Simulation summary

tetragonal CdLi2SiTe4 (I-42m); r2SCAN+rVV10; elastic shear modulus 12 GPa; elastic modulus 32 GPa
orthorhombic Ga2PbO4 (Ama2); r²SCAN; elastic shear modulus 34.1 GPa; elastic modulus 87.5 GPa; Poisson's ratio 0.28; calculated density 6.43 g/cm³; bulk modulus of elasticity 66.3 GPa; universal anisotropy index A^U 0.25
cubic Gd (Fm-3m); r²SCAN; elastic shear modulus 18.5 GPa; elastic modulus 47.0 GPa; Poisson's ratio 0.27; calculated density 7.50 g/cm³; bulk modulus of elasticity 34.0 GPa; universal anisotropy index A^U 2.4; vs measured: Gd (P63/mmc): shear modulus = 22.3 GPa (low reliability); Gd (hcp, P63/mmc): Young's modulus = 54.8 GPa (298 K), density = 7.901 g/cm³ (297 K); Gd (α (hcp), P63/mmc): Poisson's ratio = 0.259; Gd (α, close-packed hexagonal, P63/mmc): bulk modulus = 37.9 GPa (300 K)
cubic InMgCaSr (F-43m); r²SCAN; elastic shear modulus 19.1 GPa; elastic modulus 47.1 GPa; Poisson's ratio 0.23; calculated density 3.49 g/cm³; bulk modulus of elasticity 29.3 GPa; universal anisotropy index A^U 2.4